Simulation summary

Cs₂Gd₆N₂Te₇ (space group C2/m); r2SCAN+rVV10; average Bader charge of Cs 0.79 e; average Bader charge of Gd 1.78 e; average Bader charge of N -1.71 e; average Bader charge of Te -1.26 e
rock-salt OSr, uniaxial [001] strain of +1.5%; HSE06+BSE; Eb^exc of the direct-exciton ground state 0.434 eV; spectral position of the lowest-energy bright exciton 4.396 eV; refractive index n at 589 nm with electron-hole interaction 2.071; vs lab value: unstrained OSr (Fm-3m): refractive index = 1.87 (average index)
EuNa₄Po₆Si₂ (space group C2); r2SCAN+rVV10; energy above the convex hull 6 meV/atom; cohesive energy (E_coh) 3.11 eV atom⁻¹; crystal density 6.01 g/cm3; formation energy with SOC -0.624 eV atom⁻¹
Cu₂O₄ScY (space group P-3m1), -3.6% (0001) biaxial strain; r2SCAN meta-GGA; lattice parameter a 3.262 Å; c lattice constant 11.64 Å; crystal density 5.033 g/cm3; mean distance to the closest neighbouring atom 1.913 Å; shortest bond length from Y to its first coordination sphere 2.213 Å; distance from Y to its farthest first-shell neighbor 2.213 Å